Calculated properties

## lanthanum molybdenum carbide La2Mo2C3 [C2/m], -1.5% biaxial strain in the (100) plane
PBEsol+DMFT results
Sommerfeld coefficient γ: 5.348 mJ/(mol K²)

## titanium cobalt arsenide TiCo2As2 [P-3m1]
PBEsol+DMFT results
Sommerfeld coefficient γ: 14.325 mJ/(mol K²)

## chromium iridium arsenide CrIr5As [P4/mmm]
PBEsol+DMFT results
Sommerfeld coefficient γ: 14.686 mJ/(mol K²)

## γ′-Ni3Al [Pm-3m], +2% uniaxial strain along [001], other dimensions held
PBEsol+DMFT results
Sommerfeld coefficient γ: 22.292 mJ/(mol K²)
experiment: unstrained Ni3Al (Cu3Au type, Pm-3m): Sommerfeld coefficient 10.74 ×10⁻⁴ k_B/K per atom (zero field, fit with spin-fluctuation term, low-temperature heat capacity)

## TaTi3Ru2Rh2Co4Al4 [Fmm2]
PBEsol+DMFT results
Sommerfeld coefficient γ: 38.93 mJ/(mol K²)

## TaFe2Ni intermetallic [P4/mmm], at 2.5 GPa
PBEsol+DMFT results
Sommerfeld coefficient γ: 33.348 mJ/(mol K²)

## Mn2SiGe [P21], +1.6% biaxial strain in the (001) plane
PBEsol+DMFT results
Sommerfeld coefficient γ: 29.304 mJ/(mol K²)

## Ti4CuAl3 [R3m]
PBEsol+DMFT results
Sommerfeld coefficient γ: 14.776 mJ/(mol K²)